Simulation summary

Mn5CuGa4 [P4/mmm, #123] was studied in PET-OMat-S (machine-learned potential) (remark: without LO-TO splitting), where its highest optical phonon frequency at Γ equals 232 1/cm.

Be2Ge2As3P [C2] was studied in HSE06+SOC, where its undoped Seebeck coefficient along the best-conducting direction at 600 K equals 127 μV/K, its undoped Seebeck coefficient along the best-conducting direction at 900 K equals 81 μV/K and its thermopower S at 900 K (undoped, direction of third-highest electrical conductivity) equals 114 μV/K.

C15H8Br2O3 [P-1] was studied in r²SCAN+SOC, where its valence-band spin splitting equals 0.00 meV, its linear spin-splitting coefficient for holes equals 0.00 eV Å, its conduction-band spin splitting Δ_c equals 0.00 meV and its spin-splitting parameter α of the conduction band equals 0.00 eV Å.

Within r²SCAN, Y2Ag5Zn5 [Pmmm, #47] is found to have a volume of 18.3 Å³/atom.

Within r²SCAN, Mg2Ag3 [Fdd2, #43] is found to have a calculated bandgap of 0.00 eV.

VNi2Rh5 [Fmm2, #42] was studied in r²SCAN, where its μ_0M_s equals 0.35 T and its spin polarization P at the Fermi energy equals -28 %.

Within r²SCAN, the (112) La2GeSi3 surface [Imm2, #44] is found to have a r2SCAN molecular adsorption energy of N2 of -0.27 eV.

Ba12Cl5F19 [P-62m, #189] was studied in r²SCAN, where its electron Fröhlich coupling constant equals 4.66, its polaron binding energy for electrons equals 175 meV, its electron effective mass including polaronic renormalisation equals 2.4 m0, its hole polaron coupling constant (Froehlich alpha) equals 21.2 and its effective LO phonon energy ħω_LO equals 35 meV.

pyrite-type GeN2 was studied in r²SCAN, where its wavenumber of the lowest-lying optical phonon at the Brillouin zone centre (negative if imaginary) equals 226.9 1/cm, its mean electronic dielectric constant ε_∞ equals 6.698, its orientationally averaged refractive index in the long-wavelength limit equals 2.588 and its optical anisotropy Δn (n_e − n_o) equals 0.000.

Within PBEsol+DMFT, In substituting for Zn in Zn2MnPN4 [Fmm2] (1 in 8) is found to have a largest long-lived d-shell local moment in the paramagnetic state of 4.347 μ_B and a largest instantaneous d-electron local moment of 4.423 μ_B.

HfPd9Al2 [P4/mmm, #123] was studied in r²SCAN, where its Bader volume averaged over Hf sites equals 12.2 Å3, its Bader volume averaged over Pd sites equals 16.9 Å3 and its Bader volume averaged over Al sites equals 7.7 Å3.

Within r²SCAN, Sc4CoSe [Pnma, #62] is found to have a DOS at the Fermi level of 0.67 per eV per atom.